Simulation summary

monoclinic CsY(SeO$_3$)Cl$_2$ (No. 14)
functional: r²SCAN+rVV10
heat capacity at constant volume (50 K): 64.0 J/(mol K)
heat capacity at constant volume (100 K): 108.8 J/(mol K)
heat capacity at constant volume (200 K): 149.6 J/(mol K)
heat capacity at constant volume (298 K): 168.8 J/(mol K)
heat capacity at constant volume (600 K): 189.6 J/(mol K)
heat capacity at constant volume (1000 K): 195.2 J/(mol K)

half-Heusler ZrPdPb
functional: DFT (r2SCAN)
heat capacity at constant volume (50 K): 27.3 J/(mol K)
heat capacity at constant volume (100 K): 54.3 J/(mol K)
heat capacity at constant volume (200 K): 68.7 J/(mol K)
heat capacity at constant volume (298 K): 72.0 J/(mol K)
heat capacity at constant volume (600 K): 74.1 J/(mol K)
heat capacity at constant volume (1000 K): 74.7 J/(mol K)

tetragonal Cs$_2$RbF$_3$ (No. 139)
functional: DFT (r2SCAN)
heat capacity at constant volume (50 K): 75.6 J/(mol K)
heat capacity at constant volume (100 K): 118.2 J/(mol K)
heat capacity at constant volume (200 K): 140.4 J/(mol K)
heat capacity at constant volume (298 K): 145.2 J/(mol K)
heat capacity at constant volume (600 K): 148.8 J/(mol K)
heat capacity at constant volume (1000 K): 149.4 J/(mol K)

tetragonal ordered BaHf$_{0.5}$Zr$_{0.5}$N$_2$ (No. 99)
functional: DFT (r2SCAN)
heat capacity at constant volume (50 K): 22.8 J/(mol K)
heat capacity at constant volume (100 K): 45.2 J/(mol K)
heat capacity at constant volume (200 K): 70.0 J/(mol K)
heat capacity at constant volume (298 K): 82.0 J/(mol K)
heat capacity at constant volume (600 K): 94.4 J/(mol K)
heat capacity at constant volume (1000 K): 97.6 J/(mol K)